Q: What does PBE+U give for V5AgO8 (Pmna) (remark: another spin order may be lower)?
A: The magnetic moment per formula unit is 10.00 μB.

Task: estimate the DFT (r2SCAN) result for rhombohedral ErOF (remark: other calculations of this phase find no net moment).
Answer: net magnetic moment per formula unit 3.0 μB

Task: estimate the DFT (r2SCAN) result for Tm3PbGe (Pm-3m) (remark: another spin order may be lower).
Answer: magnetic moment per formula unit 4.86 μB

Q: What does r2SCAN+rVV10 give for LiTe3 (Im-3m)?
A: The magnetic moment per formula unit is 0.00 μB.

Q: What does MVS give for MgMoNi2C (P4/mmm) (remark: another spin order may be lower)?
A: The net magnetic moment is 1.64 μB/formula unit.

Task: estimate the DFT (r2SCAN) result for Al2AuSc (Cmcm).
Answer: net moment 0.00 μB per formula unit

Q: What does DFT (PBE) give for ScGdSi2 (Amm2) (remark: another spin order may be lower)?
A: The net moment per formula unit is 7.21 μB.

Task: estimate the r2SCAN+rVV10 result for Bi8Y7PbTe24 (R3m).
Answer: net magnetic moment 0.00 μB/formula unit

Q: What does DFT (r2SCAN) give for RhCaSi3 (I4mm)?
A: The total spin moment is 0.00 μB/formula unit.

Q: What does r2SCAN+rVV10 give for NH4Mo2F13 (C2)?
A: The magnetic moment is 0.00 μB/formula unit.

Task: estimate the DFT (LDA) result for NpCo2Ge2 (I4/mmm) (remark: other calculations of this phase find no net moment).
Answer: total magnetic moment 3.93 μB/formula unit

Task: estimate the BEEF-vdW result for AgPdTi2 (Fm-3m) (remark: another spin order may be lower).
Answer: total spin moment per formula unit 2.06 μB

Q: What does DFT (r2SCAN) give for ZnOs3Lu2 (P6_3/mmc)?
A: The net magnetic moment is 0.00 μB per formula unit.

Q: What does DFT (r2SCAN) give for Pt9SrSb2P3 (P6_3/mmc)?
A: The magnetic moment is 0.00 μB/formula unit.

Task: estimate the DFT (r2SCAN) result for Sc2SeS (R-3m).
Answer: total spin moment per formula unit 0.00 μB

Q: What does r2SCANh give for In5Bi3O12 (Ia-3d)?
A: The magnetic moment per formula unit is 0.00 μB.

Task: estimate the DFT (r2SCAN) result for OsGdSi3 (I4mm).
Answer: total spin moment per formula unit 0.00 μB

Task: estimate the r2SCAN+U+rVV10 result for MoKCsBr6 (P312).
Answer: total magnetic moment 0.00 μB/formula unit

Q: What does revTPSS give for CoIrY2 (P4/mmm) (remark: another spin order may be lower)?
A: The magnetic moment is 0.58 μB per formula unit.

Q: What does r2SCAN+rVV10 give for V2GaBiS6 (P2_1/m)?
A: The net moment is 0.00 μB/formula unit.

Task: estimate the DFT (r2SCAN) result for CoMo (R-3m).
Answer: net magnetic moment 1.15 μB/formula unit

Q: What does DFT (r2SCAN) give for O3-type CrNaS2?
A: The net magnetic moment is 3.0 μB per formula unit.

Task: estimate the r2SCAN+U result for BaMoP2O8 (P-1).
Answer: total magnetic moment 0.00 μB per formula unit

Q: What does r2SCAN+rVV10 give for Zr10Ir9AuGe2Sb8 (Cm)?
A: The total magnetic moment per formula unit is 0.00 μB.